DFT results

DFT (PBE) predicts that tetragonal TaNb₄OsSi₂ [I4/mcm] has a magnetic moment of 0.00 μB per formula unit.

r2SCAN+rVV10 predicts that hexagonal lead telluride [P6₃/mmc] has a magnetic moment of 0.00 μB per formula unit.